With r2SCAN+D4, we obtain for orthorhombic La2S2BrI [No. 25] (remark: doubtful) an electron effective mass m* of 2.43 m_0.

Calculations on rhombohedral ordered Mg0.75Zn0.25Cl2 [No. 166] with r2SCAN+rVV10 yield an electron effective mass m* of 0.52 m_0.

With LDA, we obtain for monoclinic BiGaO3 [No. 8] an electron effective mass m* of 0.37 m_0.

With r²SCAN, we obtain for orthorhombic Ba2SnS4 [No. 40] an electron effective mass m* of 0.56 m_0.

With r2SCAN+U, we obtain for trigonal KMgUBr6 [No. 163] an electron effective mass m* of 5.60 m_0.

Calculations on monoclinic Li2Tl3InBr6 [No. 12] with r2SCAN+rVV10 yield an electron effective mass m* of 0.48 m_0.

With GGA-PBEsol, we obtain for monoclinic Zn3NCl2I [No. 6] an electron effective mass m* of 0.25 m_0.

With r2SCAN+U, we obtain for cubic Fr2NaCeI6 [No. 225] an electron effective mass m* of 44.00 m_0.

Calculations on monoclinic TlSrAsS4 [No. 11] with r2SCAN+rVV10 yield an electron effective mass m* of 0.71 m_0.

Calculations on tetragonal Na2I3BrF2 [No. 107] with HISS yield an electron effective mass m* of 1.05 m_0.

Calculations on trigonal AcSnRuO6 [No. 163] with r²SCAN yield an electron effective mass m* of 3.70 m_0.

Calculations on Ca3Mg2Cu2P4 [P-3m1] with HSE yield an electron effective mass m* of 0.44 m_0.